DFT results

[r²SCAN+rVV10 shifted to the HSE06 gap] C6H12MnN8O2 (C2/c, monoclinic): n(589 nm) at 42° from the a axis = 1.56, RI at 589 nm (45° from the c axis) = 1.78, refractive index n_b at 589 nm = 2.07
[r²SCAN] yttrium iron carbide (YFeC2) (Amm2, orthorhombic): incompressibility = 153 GPa